Computed values

crystal & symmetry & case & functional & remark & result & observed \\
\hline
AgGa$_2$Ge & P4/mmm, no. 123 & - & PET-OMat-S (machine-learned potential) & doubtful: it relaxed to a cell whose proportions differ from the given one's by over 8% & lowest optical-branch frequency at the BZ center (negative for an imaginary mode) 10.87 cm-1 & - \\
OF$_2$ & I4$_1$/amd, no. 141 & - & PET-OMat-S+D3(BJ) (machine-learned potential) & - & lowest optical-branch frequency at the BZ center (negative for an imaginary mode) -32.26 cm-1 & - \\
tetragonal Mn$_3$Ga & - & uniaxial strain ∥ [001]: +2% & GGA-PBEsol & - & lowest optical-branch frequency at the BZ center (negative for an imaginary mode) 162.1 cm-1 & - \\
Hg$_5$SSe$_4$ & R3m, no. 160 & - & r²SCAN & - & lowest optical-branch frequency at the BZ center (negative for an imaginary mode) 16.03 cm-1 & - \\
RbNbSe$_3$ & Cmc2$_1$, no. 36 & biaxial ε$_∥$ = -1%, (001) plane & GGA-PBEsol & - & lowest optical-branch frequency at the BZ center (negative for an imaginary mode) -27.52 cm-1 & - \\
Ag$_2$H$_2$F$_5$ & Immm, no. 71 & - & SevenNet-0 (machine-learned potential) & - & lowest optical-branch frequency at the BZ center (negative for an imaginary mode) 24.18 cm-1 & - \\
Li$_2$BeSnTe$_4$ & I-4, no. 82 & - & r²SCAN & - & lowest optical-branch frequency at the BZ center (negative for an imaginary mode) 51.60 cm-1; ⟨ε$_∞$⟩ 6.929; zero-frequency electronic refractive index (directional average) 2.632 & - \\
CaTeO$_4$ & P2/c, no. 13 & - & PET-OMat-S (machine-learned potential) & - & lowest optical-branch frequency at the BZ center (negative for an imaginary mode) 105.3 cm-1 & - \\
TiNbMo$_3$Al & Amm2, no. 38 & - & PET-MAD-S 1.6 (machine-learned potential) & - & lowest optical-branch frequency at the BZ center (negative for an imaginary mode) 96.44 cm-1 & - \\
BeCdSeTe & Pmm2, no. 25 & under uniaxial strain of +1.5% in the [001] direction, other dimensions fixed & GGA-PBEsol & - & lowest optical-branch frequency at the BZ center (negative for an imaginary mode) 64.83 cm-1 & - \\
ZrRhPdAl & I-4m2, no. 119 & - & GGA-PBEsol & - & lowest optical-branch frequency at the BZ center (negative for an imaginary mode) 119.8 cm-1 & - \\
Ag7Pt & Fm-3m & - & GGA-PBEsol & - & lowest optical-branch frequency at the BZ center (negative for an imaginary mode) 80.12 cm-1; λ$_e$-ph 0.089; mean free path of electrons at room temperature 57.71 nm & - \\
tetragonal KN$_3$ & - & under uniaxial strain of -3% in the [100] direction, other dimensions fixed & GGA-PBEsol & - & lowest optical-branch frequency at the BZ center (negative for an imaginary mode) 100.5 cm-1; ⟨ε$_∞$⟩ 2.649; zero-frequency electronic refractive index (directional average) 1.627 & unstrained KN3 (I4/mcm): electronic permittivity 2.3 \\
Ge3Si5 & R3m & +0.8% uniaxial strain along [0001] & r²SCAN & - & lowest optical-branch frequency at the BZ center (negative for an imaginary mode) 64.66 cm-1 & - \\
MgZnO$_2$ & R3m, no. 160 & uniaxial strain ∥ [11-20]: -3% & GGA-PBEsol & - & lowest optical-branch frequency at the BZ center (negative for an imaginary mode) 104.5 cm-1; average κ$_L$ at room temperature 40.72 W/m·K; κ$_L$ perpendicular to c at room temperature 46.12 W/m·K; lattice thermal conductivity κ$_L$ along c at room temperature 29.93 W/m·K; direction-averaged lattice contribution to the thermal conductivity at room temperature with every element isotopically pure 44.32 W/m·K & - \\
SiGe & Fmmm, no. 69 & under an applied pressure of 3 GPa & PET-OMAD-S (machine-learned potential) & - & lowest optical-branch frequency at the BZ center (negative for an imaginary mode) 101.4 cm-1 & - \\
Mg$_2$SiTe$_4$ & I-42m, no. 121 & - & GGA-PBEsol & - & lowest optical-branch frequency at the BZ center (negative for an imaginary mode) 42.70 cm-1; ⟨ε$_∞$⟩ 6.780; average κ$_L$ at room temperature 1.672 W/m·K; κ$_L$ perpendicular to c at room temperature 1.518 W/m·K; lattice thermal conductivity κ$_L$ along c at room temperature 1.978 W/m·K; direction-averaged lattice contribution to the thermal conductivity at room temperature with every element isotopically pure 1.693 W/m·K & - \\
Y$_2$NiSi & Amm2, no. 38 & at the lattice parameters of Y$_2$IrSi & GGA-PBEsol & - & lowest optical-branch frequency at the BZ center (negative for an imaginary mode) 112.0 cm-1 & - \\
TiTa3Si2 & Fmm2 & +1.5% biaxial strain in the (001) plane, other dimensions held & PET-OMat-S (machine-learned potential) & - & lowest optical-branch frequency at the BZ center (negative for an imaginary mode) 98.19 cm-1 & - \\
monoclinic ZrO$_2$ & - & uniaxial strain ∥ [010]: -3.6% & GGA-PBEsol & - & lowest optical-branch frequency at the BZ center (negative for an imaginary mode) 92.46 cm-1; average κ$_L$ at room temperature 10.86 W/m·K; direction-averaged lattice contribution to the thermal conductivity at room temperature with every element isotopically pure 10.97 W/m·K & unstrained ZrO2 (monoclinic, P21/c): thermal conductivity 7.1 W/(m K) (ceramic, 298 K) \\
La$_2$Rh$_2$Ag & P2/m, no. 10 & biaxial ε$_∥$ = +1.2%, (001) plane & GGA-PBEsol & doubtful: it relaxed to a cell whose proportions differ from the given one's by over 8% & lowest optical-branch frequency at the BZ center (negative for an imaginary mode) 45.36 cm-1 & - \\
double perovskite Rb$_2$NaInF$_6$ & - & - & r²SCAN & - & lowest optical-branch frequency at the BZ center (negative for an imaginary mode) 45.07 cm-1 & - \\
Mg$_2$ZnSSe$_2$ & Cmc2$_1$, no. 36 & - & GGA-PBEsol & - & lowest optical-branch frequency at the BZ center (negative for an imaginary mode) 58.03 cm-1; ⟨ε$_∞$⟩ 5.200; zero-frequency electronic refractive index (directional average) 2.280 & - \\
TaNb$_2$SiC$_4$ & P3m1, no. 156 & under an applied pressure of 4.5 GPa & HSE & - & lowest optical-branch frequency at the BZ center (negative for an imaginary mode) 80.17 cm-1 & - \\